{"compound": "NbFeIr2", "space_group": "P4/mmm, tetragonal", "method": "r2SCAN", "calculated band-gap energy [eV]": 0.0}
{"compound": "C30H34", "space_group": "P-1, triclinic", "method": "r2SCAN+rVV10", "C 2p PDOS per atom integrated over occupied states": 3.1, "band center ε_2p − E_VBM of occupied C states [eV]": -5.87, "H 1s PDOS per atom integrated over occupied states": 0.7, "band center ε_1s − E_VBM of occupied H states [eV]": -5.81}
{"compound": "Co2NiCuN", "space_group": "P4/mmm, tetragonal", "method": "r2SCAN", "imaginary part of the interband dielectric function at 0.5 eV": 27, "imaginary part of the interband dielectric function at 0.75 eV": 26, "imaginary part of the interband dielectric function at 1 eV": 28, "imaginary part of the interband dielectric function at 1.25 eV": 22, "imaginary part of the interband dielectric function at 1.5 eV": 21, "imaginary part of the interband dielectric function at 2 eV": 16}
{"compound": "CoNi3GaGe3", "space_group": "Pm, monoclinic", "method": "r2SCAN", "atomic volume [A^3/atom]": 13}
{"compound": "AgNiIrF6", "space_group": "P-31c", "system": "at 300 K", "method": "r2SCAN+U", "lattice thermal conductivity [W m-1 K-1]": 2.0, "lattice thermal conductivity without isotope scattering [W m-1 K-1]": 2.0, "κL at 100 nm grain size [W m-1 K-1]": 1.7, "lattice contribution to the thermal diffusivity [mm²/s]": 0.80, "CV/V [MJ/(m³ K)]": 2.47, "heat-capacity-weighted anharmonic phonon linewidth as a percentage of frequency": 2.9}
{"compound": "Li3OsO4", "space_group": "P2/c", "method": "r2SCAN", "magnitude of ms(Os) with SOC [μ_B]": 1.20}
{"compound": "Zr4SnC2Se", "space_group": "P-6m2, hexagonal", "method": "r2SCAN", "stiffness coefficient c11 [GPa]": 257, "stiffness coefficient c12 [GPa]": 76.8, "stiffness coefficient c13 [GPa]": 88.2, "stiffness coefficient c33 [GPa]": 274, "stiffness coefficient c44 [GPa]": 106}
{"compound": "BiBr3", "space_group": "C2/m", "method": "r2SCAN+rVV10", "mean Bader effective charge QB of Bi [e]": 1.51, "mean Bader effective charge QB of Br [e]": -0.50}
{"compound": "Pnma Sb2Se3(101) on R-3m KPrO2(10-14)", "method": "r2SCAN+rVV10", "ideal work of separation (W_sep) [J m-2]": 0.45, "shortest film–substrate distance [Å]": 1.95, "dipole potential step across the interface [eV]": 1.91}
{"compound": "amorphous zirconium titanium lanthanum oxide (Ti/(Zr+Ti+La) = 0.39, La/(Zr+Ti+La) = 0.11)", "method": "r2SCAN+rVV10", "remark": "a learned potential made the glass", "Cahill-Pohl minimum thermal conductivity at 300 K [W m-1 K-1]": 1.1, "Cahill-Pohl minimum thermal conductivity at high temperature [W m-1 K-1]": 1.2, "longitudinal sound velocity vl [km/s]": 5.90, "shear wave speed [km/s]": 3.08}
{"compound": "La5Si3/Si(001) contact, with interfacial Zn", "method": "r2SCAN", "interface energy per unit area [J m-2]": 0.07}
{"compound": "HfTiAs2", "space_group": "P-6m2, hexagonal", "method": "r2SCAN", "stiffness coefficient c11 [GPa]": 197, "stiffness coefficient c12 [GPa]": 85.0, "stiffness coefficient c13 [GPa]": 96.9, "stiffness coefficient c33 [GPa]": 219, "stiffness coefficient c44 [GPa]": 121}
{"compound": "Y6Mn2In", "space_group": "Immm", "method": "r2SCAN", "N(EF) [per eV per atom]": 0.83}
{"compound": "Ba2SnF8", "space_group": "C2/m, monoclinic", "method": "r2SCAN", "principal EFG component Vzz at the Ba site [×10²¹ V/m²]": 12.3, "asymmetry parameter of the electric field gradient at Ba": 0.22, "Ba NQCC (absolute value) [MHz]": 70.2, "highest nuclear quadrupole resonance frequency of barium [MHz]": 35.4, "principal EFG component Vzz at the Sn site [×10²¹ V/m²]": -7.37, "asymmetry parameter of the electric field gradient at Sn": 0.44}
{"compound": "InAl3N2As2", "space_group": "P3m1, trigonal", "system": "at 20 GPa", "method": "HSE06", "electronic density of states near the Fermi level (within about 0.2 eV) [states/eV per atom]": 0.046}
{"compound": "MgBeGe2As4", "space_group": "I-4, tetragonal", "method": "MACE-MPA-0 (machine-learned potential)", "lowest q = 0 optical phonon frequency ν_opt (minus sign if imaginary) [1/cm]": 81.16}
{"compound": "Ti3NbFe2", "space_group": "P4/mmm, tetragonal", "method": "r2SCAN", "first-neighbor distance r(Ti–Fe) [Å]": 2.54, "first-neighbor distance r(Ti–Nb) [Å]": 2.90}
{"compound": "Li4RhGeO6", "space_group": "C2, monoclinic", "method": "r2SCAN", "Néel temperature TN [K]": 29, "mean-field transition temperature TMF [K]": 46, "Weiss temperature θW [K]": 40, "bandwidth of spin-wave excitations [meV]": 45, "max. magnon speed [km/s]": 3.9, "lowest magnon propagation speed [km/s]": 1.0}
{"compound": "TiRuO4", "space_group": "Cmmm, orthorhombic", "method": "r2SCAN", "optical dielectric constant (real part, 633 nm)": 1.4, "absorptive part ε2 of the complex permittivity for 633 nm light": 5.8}
{"compound": "MoSeS/HgI2 bilayer", "method": "HSE06 with r2SCAN's spin-orbit shift", "calculated Eg(bottom layer) [eV]": 2.56, "calculated Eg(top layer) [eV]": 1.94}
{"compound": "Ca2Ag3AlGe4", "space_group": "P-4m2, tetragonal", "method": "r2SCAN", "interband ε2 averaged over 800–2500 nm": 18}
{"compound": "Cs4Ag2PAs", "space_group": "Amm2, orthorhombic", "method": "r2SCAN", "unit-cell parameter a [Å]": 6.424, "unit cell dimension b [Å]": 11.10, "c lattice constant [Å]": 8.087, "crystallographic density Dx [g/cm³]": 4.915, "average nearest-neighbor distance [Å]": 3.101, "mean nearest-neighbour (NN) distance of silver for a coordination number of 2 [Å]": 2.494}
{"compound": "cubic RhSi(111)/rhombohedral MoS2(0001)", "method": "r2SCAN+rVV10", "shortest film–substrate distance [Å]": 2.40, "dipole potential step across the interface [eV]": 0.0338}
{"compound": "K2PtAg3", "space_group": "R-3m, rhombohedral", "method": "r2SCAN", "calculated band-gap energy [eV]": 0.0}